Calculated properties

formula	space group	case	experiment	theory	remark	result
As1 Bi1 S3	Pnma, orthorhombic	-	-	r2SCAN+rVV10	-	electric field gradient (EFG) Vzz at bismuth nuclei -2.84 ×10²¹ V/m²; EFG asymmetry (Bi) 0.60; Bi quadrupolar coupling constant CQ (absolute value) 28.9 MHz; maximum bismuth nuclear quadrupole resonance (NQR) frequency 4.68 MHz; electric field gradient (EFG) Vzz at arsenic nuclei -15.8 ×10²¹ V/m²; EFG asymmetry (As) 0.03
Cl1 Te1 Y1	-	isolated sheet, keeping the BiTeCl lattice	-	HSE06	doubtful	electron affinity 3.85 eV
tricopper silicide(111) slab	Pm-3m, cubic	t_film = 10.4 Å	-	PBEsol	doubtful	D(E) averaged from about 0.2 eV below to about 0.2 eV above EF 0.369 states/eV per atom
lanthanum(III) selenide(100) slab	Pnma, orthorhombic	slab: large	-	the study of adsorption in HSE06+D4 (starting from r2SCAN+rVV10's structures)	-	adsorption energy E_ads of CO calculated using HSE06 with the D4 dispersion correction -0.43 eV
Al1 Au1 Ta1	I4mm, tetragonal	-	-	r²SCAN	-	Al quadrupolar coupling constant CQ (absolute value) 3.53 MHz; maximum aluminum nuclear quadrupole resonance (NQR) frequency 1.06 MHz
aluminum nitride	P42/mnm, tetragonal	C dopant on a N site	-	r2SCAN with HSE06 band edges	further charges may be stable	zero-phonon transition energy for electron capture by the q = 0 defect 3.18 eV
Gd1 K1 Te2	R-3m, rhombohedral	-	-	r2SCAN+rVV10	-	largest sphere-integrated spin magnetisation 7.03 μB
InAlTe2	C2/m	-	-	HSE06	-	volume per atom 39.0 Å³ per atom
Fe3 Ru1 V4	P4/mmm, tetragonal	-	-	r²SCAN	-	R(450 nm) 54 %; R(550 nm) 52 %; R(633 nm) 51 %; R(650 nm) 51 %
gadolinium sesquisulfide	Pnma, orthorhombic	temp. 300 K	-	r²SCAN	-	median velocity of phonons carrying heat along the best-conducting direction 1.7 km s⁻¹; median relaxation time τ of the heat carriers in the direction of maximum thermal conductivity 7.3 ps
Sc6RhSe2	P-62m	-	-	r²SCAN	-	shortest Sc–Rh bond length 2.64 Å; shortest Sc–Se bond length 2.86 Å
H2 O3 Po1	P212121, orthorhombic	-	-	r2SCAN+rVV10	-	E_f -1.10 eV/atom
H5 N1 O6 P1 V1	Pca21, orthorhombic	-	-	r2SCAN+rVV10	-	CBM effective mass 5.70 m_0
thiogallate-type cadmium aluminum selenide	-	n-type carriers	-	HSE06 with spin–orbit coupling	-	absolute Seebeck coefficient S(T = 600 K) at doping level N = 1e+18 cm⁻³ -388 μV/K; absolute Seebeck coefficient S(T = 600 K) at doping level N = 1e+19 cm⁻³ -200 μV/K; absolute Seebeck coefficient S(T = 600 K) at doping level N = 1e+20 cm⁻³ -65 μV/K
CaCuAs	I41md	-	-	r2SCAN-L	doubtful: it includes the strain energy of another functional's geometry	E_f -0.83 eV/atom
Ge1 Te1 U1	I4/mmm, tetragonal	-	density = 9.81 g/cm³ (tetragonal, X-ray density)	r²SCAN	-	energy above the convex hull 40 meV atom⁻¹; cohesive energy 4.63 eV/atom; density ρ 9.48 g/cc; formation energy per atom including spin-orbit coupling -0.761 eV/atom
Cu2 Mo1 Te4	I-42m, tetragonal	p-type transport	-	HSE06 with spin–orbit coupling	-	absolute Seebeck coefficient S(T = 300 K) at doping level N = 1e+18 cm⁻³ 450 μV/K; absolute Seebeck coefficient S(T = 300 K) at doping level N = 1e+19 cm⁻³ 257 μV/K; absolute Seebeck coefficient S(T = 300 K) at doping level N = 1e+20 cm⁻³ 106 μV/K; absolute Seebeck coefficient S(T = 300 K) at doping level N = 1e+21 cm⁻³ 38 μV/K
Br1 Cl1 Hg1 O2 Pb2	Cm, monoclinic	-	-	r²SCAN	-	CBM effective mass 0.61 m_0
Ag3 As2 Fr3	R-3m, rhombohedral	-	-	r2SCAN+rVV10	-	density of states effective mass for electrons 0.84 m_0; conduction band effective density of states Nc at room temperature 1.9e+19 cm⁻³; energy of the next conduction band above the lowest one 0.20 eV; hole effective mass 1.3 m_0; density of states effective mass of holes 4.0 m_0; effective density of states in the valence band at room temperature 2e+20 cm⁻³
Au1 C1 Fe1 Mn1	P2/m, monoclinic	-	-	HSE12	doubtful	excess enthalpy over a mechanical mixture of R-3m Mn2AuC and R-3m Fe2AuC 0.613 meV atom⁻¹
Co1 Ge1 Mn2	Imm2, orthorhombic	dilute Sb dopant	-	r²SCAN	it replaces Ge	solution energy E_sol at solute saturation 0.95 eV; ΔV 8.7 Å³ per solute atom
Heusler MnCo2Si	Fm-3m, cubic	(111) biaxial strain, ε = +1%	unstrained MnCo2Si (full-Heusler, Fm-3m): band gap = 0 eV (metallic, no gap)	r²SCAN	-	theoretical VBM–CBM gap 0.00 eV
Be2 K2 Na4 O5	P42/mnm, tetragonal	-	-	r²SCAN	-	electron effective mass in the ab plane 0.44 m_0; me* along c 0.49 m_0
La1 Rh2 Sn1	Pmmn, orthorhombic	-	-	r²SCAN	-	N_5d(EF) of La in states/(eV·La atom) 0.31; N_4f(EF) of La in states/(eV·La atom) 0.051; N_4d(EF) of Rh in states/(eV·Rh atom) 0.48; N_5s(EF) of Sn in states/(eV·Sn atom) 0.019; N_5p(EF) of Sn in states/(eV·Sn atom) 0.47
TiRuIr2	P4/mmm	-	-	MACE-MPA-0 (machine-learned potential)	-	bulk modulus B 285 GPa
silver fluorosulfate	P21, monoclinic	O on the F site, Wyck. 2a, frac. coords. 0.26 0.12 0.53	-	r2SCAN with HSE06 band edges	further charges may be stable	transition level ε(0/-1) measured from the VBM 1.98 eV; transition level ε(0/-1) measured down from the CBM 2.41 eV
Ag1 Ga1 Sn1	Cm, monoclinic	-	-	r²SCAN	-	ρλ along the worst axis 13.7 ×10⁻¹⁶ Ω m²
amorphous Hf50Y39Si11 oxynitride with 13% N	-	-	-	r2SCAN+rVV10	a learned potential made the glass	density ρ 7.22 g/cc
Al1 Hf2 Sn1	P21/m, monoclinic	-	-	r²SCAN	-	bulk modulus B 114 GPa
rhombohedral BaTiO3	R3m	Cu on Ba's site	-	HSE06	-	zero-phonon line energy E_ZPL for capture of a hole by the defect with charge -1 2.61 eV; Franck–Condon shift for hole capture at charge -1 1.74 eV; mean phonon energy ħω for hole capture at q = -1 39 meV; classical hole capture barrier from the configuration coordinate diagram (initial charge -1) 0.11 eV; Eem (radiative h⁺ capture, initial charge -1) 0.87 eV; PL band width W(300 K) for hole capture by the -1 state 0.77 eV
Bi1 La2 S6 Tl3	C2/m, monoclinic	-	-	r2SCAN shifted to the HSE06 gap with spin–orbit coupling	-	static refractive index n(0) 2.91; electronic contribution to the dielectric constant 8.46; index of refraction n for 589 nm light 3.62; long-wavelength birefringence 0.024; 589 nm birefringence 0.202; photon energy hν at the 1 per micron onset of direct absorption 2.09 eV
lithium oxide	Fm-3m, cubic	-	C44 = 67 GPa	AM05	-	elastic constant C33 204 GPa; elastic constant C44 56.8 GPa; elastic constant C66 56.8 GPa